First-principles data

When CeCsS3 [C2/m, monoclinic] is calculated with r2SCAN+rVV10, the smallest sulfur–sulfur separation d_min is 2.05 Å, the d_NN(Ce–S) is 2.70 Å and the d_NN(Cs–S) is 3.37 Å. When Ga2Tl2Te3 [C2/m, monoclinic] is calculated with r2SCAN+rVV10, the smallest gallium–gallium separation d_min is 2.43 Å, the d_NN(Ga–Te) is 2.67 Å and the d_NN(Tl–Te) is 3.39 Å. When Ru5V6Ta [Immm, orthorhombic] is calculated with r²SCAN, the d_NN(V–Ru) is 2.57 Å and the d_NN(Ta–V) is 2.61 Å. We ran r²SCAN on KC2N3 [P21/c, monoclinic] and found that its d_NN(C–N) is 1.17 Å and its d_NN(K–N) is 2.76 Å. When MoNa3O3F3 [R3, rhombohedral] is calculated with r²SCAN, the d_NN(Mo–O) is 1.75 Å, the d_NN(Mo–F) is 2.12 Å and the d_NN(Na–F) is 2.25 Å. When ZnVP2O7 [P-1] is calculated with r2SCAN+U, the d_NN(P–O) is 1.49 Å, the d_NN(Zn–O) is 2.00 Å and the d_NN(V–O) is 2.03 Å. When SrCu4Zn4 [I4/m] is calculated with r²SCAN, the smallest copper–copper separation d_min is 2.37 Å, the d_NN(Cu–Zn) is 2.43 Å and the d_NN(Sr–Zn) is 3.29 Å. We ran r2SCAN+rVV10 on V2CSe2 [P-3m1, trigonal] and found that its d_NN(V–C) is 2.09 Å and its d_NN(V–Se) is 2.49 Å. We ran r²SCAN on NiAg2GeS4 [P1, triclinic] and found that its d_NN(Ge–S) is 2.24 Å, its d_NN(Ni–S) is 2.25 Å and its d_NN(Ag–S) is 2.53 Å. When AgHf3 [Pm-3n, cubic] is calculated with r²SCAN, the smallest hafnium–hafnium separation d_min is 2.74 Å and the d_NN(Hf–Ag) is 3.06 Å. We ran r²SCAN on Ir6NbHf [P4/mmm, tetragonal] and found that its smallest iridium–iridium separation d_min is 2.72 Å, its d_NN(Nb–Ir) is 2.75 Å and its d_NN(Hf–Ir) is 2.77 Å. When Ru3Ba2B5 [C2, monoclinic] is calculated with r²SCAN, the smallest boron–boron separation d_min is 1.66 Å, the d_NN(Ru–B) is 2.01 Å and the d_NN(Ba–B) is 2.86 Å. When Ni2Y3Si3 [Cmcm, orthorhombic] is calculated with r²SCAN, the d_NN(Ni–Si) is 2.37 Å and the d_NN(Y–Si) is 2.88 Å. When Gd4Se3S4 [C2/m, monoclinic] is calculated with r2SCAN+rVV10, the smallest selenium–selenium separation d_min is 2.39 Å, the d_NN(Gd–S) is 2.71 Å and the d_NN(Gd–Se) is 2.91 Å. We ran r²SCAN on Ca2AlSn2 [C2/m] and found that its d_NN(Al–Sn) is 2.78 Å and its d_NN(Ca–Sn) is 3.16 Å. When IrSc6P2 [P-62m, hexagonal] is calculated with r²SCAN, the d_NN(Sc–Ir) is 2.66 Å and the d_NN(Sc–P) is 2.74 Å.